First-principles data

At the r2SCAN level, Ca10Ge6F (space group I-42m) shows a hydrostatic bulk modulus of 44.1 GPa.
At the r2SCAN level, ScRhZnCd3 (space group R3m) shows an average volume per atom of 18.1 A^3/atom.
According to r2SCAN, Sr12GdBi10Cu12ScS36 (space group Pm) has a bulk modulus B0 of 55 GPa.
According to PBEsol+DMFT, CrMnRuAs (space group F-43m) has a theoretical band gap Eg of 0.00 eV.
According to BEEF-vdW, Li substituting for Ga (site 1 of 3) in Sr2Ir3PtGa4 (space group P-4m2) (1 in 16) (remark: doubtful: it includes the strain energy of another functional's geometry) has a ΔE_sub of 0.81 eV.
According to r2SCAN, Cu2Ga2TeSe3 (space group C2) (at 300 K) has a phonon thermal conductivity along the a axis of 7.5 W/m-K, a lattice thermal conductivity along [010] of 6.5 W/m-K and a κL,c of 7.0 W/m-K.
At the r²SCAN+rVV10 shifted to the HSE06 gap level, C4H5N3S (space group P21/c) shows a refractive index in the long-wavelength limit of 1.81, a high-frequency dielectric constant of 3.26, a real part of the complex refractive index at 589 nm of 1.86, a zero-frequency electronic birefringence Δn(0) of 0.262, an optical birefringence at 589 nm of 0.291 and a constringence of 19.
At the r²SCAN+rVV10 level, NdS (100) deposited on Sr2TiO4 (001) shows a closest atomic contact across the interface of 2.37 Å and a dipole-induced potential shift at the interface of 1.38 eV.
At the r2SCAN level, MgAl3O (space group P3m1) shows an average volume per atom of 14.4 A^3/atom.
At the r2SCAN level, Y4ZnInO (space group Cmcm) shows an interband contribution to ε2 at 3 eV of 7.1 and an interband contribution to ε2 at 5 eV of 4.7.
According to r2SCAN, Ni2Pt2SnSi (space group P4mm) has a nearest-neighbour bond length d(Ni–Si) of 2.29 Å, a nearest-neighbour bond length d(Pt–Si) of 2.32 Å and a nearest-neighbour bond length d(Ni–Sn) of 2.57 Å.
At the r2SCAN level, a (01-12)-oriented Sr4PdO6 surface (space group R-3c) (a half-occupied layer of Sr termination above O) shows a surface energy of 1.30 J m-2.
According to r2SCAN, CdSiF6 (space group R-3) (on the lattice of HgSiF6) (remark: without LO-TO splitting) has an ω_max(Γ) of 709 cm^-1.
At the r2SCAN level, SrTi(PO4)2 (space group C2/m) shows an energy separation between the two highest valence bands of 0.09 eV.
According to GW (G0W0@r²SCAN), CsTaS4 (space group P21) has a theoretical band gap Eg of 2.06 eV.
At the r²SCAN with HSE06 band edges level, the VNi2Ga/InGaAs2 (110) contact (remark: this method failed its lab check) shows an n-type SBH of -0.25 eV and a p-type SBH of 0.76 eV.
According to r²SCAN+rVV10, Na2MoBr6 (space group R-3) (-4.5% uniaxial strain along [11-20], other dimensions held) has a lowest zone-center optical phonon frequency (negative if imaginary) of 31.98 cm^-1.
At the r2SCAN level, ZrRh2Ir (space group P4/mmm) shows an interband contribution to ε2 at 0.5 eV of 24, an interband contribution to ε2 at 0.75 eV of 34, an interband contribution to ε2 at 1 eV of 55, an interband contribution to ε2 at 1.25 eV of 49, an interband contribution to ε2 at 1.5 eV of 35 and an interband contribution to ε2 at 2 eV of 23.
At the r2SCAN level, V2CoNiIr2Al2 (space group P-4m2) shows a G of 71.5 GPa, an E of 194 GPa, a Poisson's ratio of 0.36, a mass density of 10.5 g/cm^3, a hydrostatic bulk modulus of 224 GPa and a universal elastic anisotropy (AU) of 5.5.
According to r2SCAN, Au5In4Sn (space group I4/m) has an occupation n_5d per Au atom of 9.6, a normalized first moment of the occupied Au 5d projected density of states about EF of -4.73 eV, an occupation n_5s per In atom of 1.5, a normalized first moment of the occupied In 5s projected density of states about EF of -5.07 eV, an occupation n_5p per In atom of 1.8 and a normalized first moment of the occupied In 5p projected density of states about EF of -3.72 eV.
According to LDA, Na3SbTe3 (space group R3m) has an average volume per atom of 30.3 A^3/atom.
According to r²SCAN+U, MgMoF6 (space group R-3) has a stiffness matrix element C11 of 46.0 GPa, a stiffness matrix element C12 of -12.0 GPa, a stiffness matrix element C13 of 21.6 GPa, a stiffness matrix element C33 of 87.3 GPa, a stiffness matrix element C44 of 42.0 GPa and a stiffness matrix element C14 of -20.8 GPa.
At the r2SCAN level, sodium lutetium sulfide (space group R-3m) (at 600 K) shows a frequency at 50% cumulative lattice thermal conductivity for 100 nm grains of 75 cm^-1 and a frequency at 90% cumulative lattice thermal conductivity for 100 nm grains of 154 cm^-1.
At the HSE06 level, Ca2MnBr6 (space group C2/m) shows a theoretical Eg (direct) of 4.72 eV.
According to r2SCAN, tricobalt boride (space group Cmcm) has a G of 108 GPa, an E of 281 GPa, a Poisson's ratio of 0.31, a mass density of 8.48 g/cm^3, a hydrostatic bulk modulus of 242 GPa and a universal elastic anisotropy (AU) of 0.68. In the lab, Co3B (Pnma) shows a density of 8.131 g/cm³ (X-ray). In the lab, Co3B (amorphous) shows a Young's modulus of 176.5 GPa (293 K) and a Poisson's ratio of 0.34 (293 K).
At the HSE06 level, a H_i center in Zr0.1667Si0.1667O0.6667 glass (remark: this method missed its lab check; a learned potential made the glass) shows a standard deviation of the vertical -1 → 0 trap level above the valence band edge, taken over sites of 0.32 eV.
At the r²SCAN with HSE06 band edges level, a Ni_Si center in beta-K2SO4-type barium orthosilicate (in the growth that favours it most) shows a ΔEf(q = -4) with the Fermi energy at the VBM of 18.54 eV.
At the r2SCAN level, Ti2Nb4Ga3C3 (space group C2/c) shows a DOS at EF of 0.33 per eV per atom.
At the r²SCAN with spin–orbit coupling level, YAuTe2 (space group Amm2) (remark: The undoped crystal's own electrons and holes change the coefficient by 10 μV/K or more up to 10²¹ per cm³ at 300 K, up to 10²¹ at 600 K and up to 10²¹ at 900 K, and the second set's often at heavier doping and lower temperature too. Those values, of which some even have their sign reversed, hang on the overlap, and on giving electrons and holes the same relaxation time. r2SCAN can close a real gap. HSE06 gives these bands no gap) shows an intrinsic Seebeck coefficient along the a axis at 300 K of -1 μV K⁻¹, an intrinsic Seebeck coefficient along the a axis at 600 K of -2 μV K⁻¹, an intrinsic Seebeck coefficient along the a axis at 900 K of -4 μV K⁻¹, a Sb (undoped, 300 K) of -2 μV K⁻¹, a Sb (undoped, 600 K) of -3 μV K⁻¹ and a Sb (undoped, 900 K) of -4 μV K⁻¹.
At the r2SCAN level, Gd3Ni2 (space group C2/m) shows a real part of the relative permittivity at 633 nm of -2.1 and an imaginary permittivity ε″ at 633 nm of 18.
According to r2SCAN, Li2ZrTiRh2Sn2 (space group P-4m2) has a convex hull distance ΔE_hull of 7 meV atom⁻¹, a cohesive energy (E_coh) of 4.63 eV per atom, a mass density of 7.71 g/cm^3 and a formation energy per atom including spin-orbit coupling of -0.764 eV per atom.
According to r²SCAN+rVV10, amorphous Zn71Ge15W14 oxide (remark: a learned potential made the glass) has an average Z*(Ge) of 3.31 e, an average Z*(O) of -1.95 e, an average Z*(W) of 5.30 e and an average Z*(Zn) of 2.20 e.